Calculated properties

trigonal CeCr(PO4)2 [P-3, trigonal] / r2SCAN+U / μ_Ce -0.96 μ_B / μ_Cr 2.43 μ_B
Co2P [Fm-3m] / r2SCAN+rVV10 / enthalpy of formation -0.47 eV per atom; vs observed: Co2P (Pnma): formation enthalpy = -45 kcal/mol, or -0.65 eV/atom (298 K)
rhombohedral K3(CO3)F [R-3c, rhombohedral], substitutional strontium impurity at the potassium site, at the defect's most favorable μ limit / r2SCAN with HSE06 band edges (remark: further charges may be stable) / defect formation energy at mid-gap -0.02 eV
orthorhombic NaLi2AsO4 [Pmn2_1, orthorhombic] / r²SCAN / strongest infrared line wavenumber 823 cm-1 / integrated IR intensity (strongest peak) 466 km/mol / infrared intensity sum 3320 km/mol / highest LO frequency of the IR-active modes 898 cm-1
La2NBi, slab model of the (100) surface, ~7 Å thick, outermost La replaced by In / r²SCAN / work function Φ 3.61 eV
CrZr6Br12 [R-3] / r²SCAN / theoretical density 4.67 g/cm³ / decomposition energy (negative if stable) 0 meV/atom / cohesive energy (E_coh) 4.24 eV per atom
Cu2CdSiTe2Se2 [Fmm2], holes / HSE06+SOC / largest ratio of power factor to scattering time at 300 K with a thermopower of at least 100 μV/K in magnitude 4.9 ×10¹⁰ W/(m K² s)
tetragonal HfZrMo [I4mm, tetragonal] / r²SCAN / enthalpy of formation 0.02 eV per atom
BaHgS2 [Pmc21] / HSE06 / enthalpy of formation -1.33 eV per atom
orthorhombic ZrRhPdCu [Pmmm, orthorhombic] / WC / electronic DOS in a window of about ±0.2 eV centered on the Fermi energy 0.211 states/eV per atom / ⟨vF⟩ 3.950 10⁵ m/s
C4H8N2O6U [C2/c] / r2SCAN and r2SCAN+rVV10 / εs 6.0
CsNaBi [P-1] / r2SCAN+rVV10 / valence-band separation Ev1 − Ev2 0.23 eV
BeO (10-10) (P6_3mc)/RuP2 (101) (Pnnm) / r2SCAN+rVV10 with HSE06 band edges / barrier height for holes going from BeO to RuP2 -3.35 eV / barrier height for electrons going from RuP2 to BeO 5.20 eV
monoclinic AcAgSe2 [P2_1/c, monoclinic], (102) slab / r²SCAN / surface ionisation energy 4.65 eV
beta-gallium oxide [C2/m, monoclinic], nitrogen–zinc complex (N_O–Zn_Ga) / HSE06 (remark: N_O–Zn_Ga(+1) is lower with its parts further apart; N_O–Zn_Ga(+1) has rearranged away from the named sites; the host may rearrange around N_O–Zn_Ga(+1)) / total magnetic moment in charge state +1 1 μ_B
Ca2N2F [C2/c], +1% biaxial strain in the (001) plane / PET-OMat-S (machine-learned potential) / V/N 15.3 Å^3/atom
orthorhombic Sr3Al2N4 [Pnna, orthorhombic] / r²SCAN / shortest Al–N bond length 1.89 angstrom / shortest Sr–N bond length 2.50 angstrom
orthorhombic Sc6Co2Ni [Immm, orthorhombic] / r²SCAN / Sc 3d orbital occupancy per atom 1.9 / normalized first moment of the occupied Sc 3d projected density of states about EF -1.46 eV / Co 3d orbital occupancy per atom 8.0 / normalized first moment of the occupied Co 3d projected density of states about EF -1.81 eV / Ni 3d orbital occupancy per atom 8.8 / normalized first moment of the occupied Ni 3d projected density of states about EF -1.97 eV
ZrTiFe2 [P4/mmm] / r²SCAN / optical absorption per unit volume of a small spherical particle in water between 400 and 700 nm 13 μm²/μm³ / optical absorption per unit volume of a small spherical particle in water between 700 and 1350 nm 6.4 μm²/μm³
MoAu [Pm-3m] / PBEsol / V/N 16.3 Å^3/atom
orthorhombic ScIrGe [Pnma, orthorhombic], positive charge carriers (holes) / HSE06+SOC / highest power factor normalised by the relaxation time at 300 K 7.8 ×10¹⁰ W/(m K² s) / highest power factor normalised by the relaxation time at 600 K 19 ×10¹⁰ W/(m K² s) / highest power factor normalised by the relaxation time at 900 K 23 ×10¹⁰ W/(m K² s)
cubic ScWMn4 [F-43m, cubic] / r²SCAN / EFG tensor eigenvalue Vzz for Mn 1.62 ×10²¹ V/m² / ηQ(Mn) 0.79 / Mn quadrupolar coupling constant CQ (absolute value) 13.0 MHz / highest ν_NQR(Mn) 3.55 MHz
monoclinic KTlCdSe2 [C2/m, monoclinic] / r2SCAN+rVV10 / electron effective mass m* 0.59 mₑ
Ta8Zn, (110) film, about 14 Å thick, with Zr for the outermost Ta / r²SCAN / electronic DOS in a window of about ±0.2 eV centered on the Fermi energy 1.117 states/eV per atom